Calculations on KErMo2O8 (space group Pbcn) with DFT-r2SCAN yield an energy separation between the two highest valence bands of 0.00 eV. With DFT-r2SCAN, we obtain for La3Al2Ge3 (space group Cmcm) an electric field gradient Vzz at Al of 1.00 ×10²¹ V/m², an EFG asymmetry (Al) of 0.36, an absolute value of eQV_zz/h at the aluminum nucleus of 3.53 MHz and a highest NQR transition frequency for Al of 1.03 MHz. With DFT (LDA), we obtain for tetradymite Bi2Te2S a lowest zone-center optical phonon frequency (negative if imaginary) of 42.96 cm⁻¹. Calculations on a film of ZrGa2 on α-Ga2O3(0001) with DFT-r2SCAN yield an interfacial energy γ of -0.57 J m-2. With DFT-r2SCAN, we obtain for trigonal MgCdS2 (space group P3m1, trigonal) a one-dimensional rms displacement of Mg atoms at 298 K of 0.116 Å, a one-dimensional rms displacement of Cd atoms at 298 K of 0.128 Å and a one-dimensional rms displacement of S atoms at 298 K of 0.112 Å. Calculations on monoclinic Ag2Ga2SeS3 (space group C2, monoclinic) with strained cells' levels (r2SCAN, without spin-orbit coupling) yield a DP constant for holes of 2.4 eV. Calculations on monoclinic Pt3Ag7 (space group C2/m, monoclinic) with DFT-r2SCAN yield an interband imaginary permittivity ε″ at 3 eV of 10 and an interband imaginary permittivity ε″ at 5 eV of 4.5. Calculations on a Cl substitutional on O (Cl_O) in amorphous Ta2O5 (site-averaged, EF at the VBM, chemical potentials referenced to molecular Cl2 and O2) with DFT-r2SCAN (remark: the same calculation in HSE06 failed its lab check; a learned potential made the glass) yield an E_form for charge state +1 of 0.07 eV, an E_form for charge state 0 of 3.75 eV and an E_form for charge state -1 of 7.31 eV. Calculations on monoclinic AcCrO4Br (space group C2/m, monoclinic) with DFT-r2SCAN yield an effective mass of holes in the c direction of 0.46 m0. With r2SCAN+U, we obtain for orthorhombic CuPd3O4 (space group Pnnm, orthorhombic) a density of 7.69 g/cc and an energy above the lowest-energy combination of other phases of 3 meV per atom. Calculations on tetragonal Ir4Al8B (space group I41/acd, tetragonal) with DFT-r2SCAN yield a DOS(EF) of 0.32 per eV per atom. With r2SCANh, we obtain for trigonal Mg2VO3 (space group P-3m1, trigonal) a maximum local magnetic moment of 2.16 Bohr magnetons, a magnetic polarization J of 0.00 T and an energy gain of the FM state over the most stable alternative spin configuration of -299 meV per magnetic atom. With DFT-r2SCAN, we obtain for monoclinic V7W2Mo2 (space group C2/m, monoclinic) an electric field gradient Vzz at W of -2.87 ×10²¹ V/m², an EFG asymmetry (W) of 0.79, an electric field gradient Vzz at Mo of -2.51 ×10²¹ V/m², an EFG asymmetry (Mo) of 0.17, an absolute value of eQV_zz/h at the molybdenum nucleus of 1.34 MHz and a highest NQR transition frequency for Mo of 0.399 MHz. With DFT-r2SCAN, we obtain for trigonal KIn3O2F6 (space group P-3m1, trigonal) an electric field gradient Vzz at F of -6.49 ×10²¹ V/m² and an EFG asymmetry (F) of 0.79. With DFT-r2SCAN, we obtain for tetragonal LaZrPt (space group P4/nmm, tetragonal) a bulk elastic modulus of 91 GPa. With r2SCAN+U, we obtain for cubic Ba4MnSn3O12 (space group Im-3m, cubic) a Ba 5p electron count per atom (filled states) of 5.9, a centroid of the occupied Ba 5p PDOS (E_VBM = 0) of -10.25 eV, a Mn 3d electron count per atom (filled states) of 4.8, a centroid of the occupied Mn 3d PDOS (E_VBM = 0) of -3.76 eV, a Sn 5s electron count per atom (filled states) of 0.6 and a centroid of the occupied Sn 5s PDOS (E_VBM = 0) of -7.01 eV.